Computed values

compound & symmetry & system & functional & remark & result \\
\hline
Ba2SrCaTe4 & P2/m & As substituting for Te (next to 3 Ba, 2 Ca and 1 Sr), 12.5% As & MN15 & doubtful & computed maximum bandgap in the neighbourhood of the Fermi energy 2.350 eV \\
Mg3Ti2Al18 & Fd-3m & - & DFT-r2SCAN & - & V_zz at the Ti nucleus -2.22 ×10²¹ V/m²; EFG asymmetry (Ti) 0.00; magnitude of e²qQ/h at the Ti site 13.2 MHz; highest Ti NQR frequency 2.83 MHz \\
hexagonal Hf2SiO & P6_3/mmc & +0.5% equibiaxial strain in (0001) & DFT-PBEsol & - & minimum optical phonon frequency ω_min at the Γ point (imaginary modes negative) 60.50 cm-1 \\
triclinic LaSeO3F & P-1 & uniaxially strained by -3% along [001] & DFT-r2SCAN & - & minimum optical phonon frequency ω_min at the Γ point (imaginary modes negative) 42.35 cm-1; average high-frequency dielectric constant 2.885; orientationally averaged refractive index in the long-wavelength limit 1.699 \\
hexagonal RuMo4Zr9 & P6_3/mmc & - & DFT-r2SCAN & - & reflectance at 450 nm 58 %; reflectance at 550 nm 60 %; reflectance at 633 nm 63 %; reflectance at 650 nm 63 % \\
monoclinic TlBi2O4F & C2/m & - & DFT-PBEsol & without LO-TO splitting & highest-frequency Γ mode without LO–TO splitting 465 cm-1 \\
Hf3Ir6Si5 & Pmmn & - & DFT-r2SCAN & - & resistivity × MFP, worst axis 93.3 ×10⁻¹⁶ Ω m² \\
trigonal HfLaSbO6 & P312 & +0.5% equibiaxial strain in (11-20) & DFT-r2SCAN & - & ε_⊥ (normal to the (11-20) plane) -0.446 % \\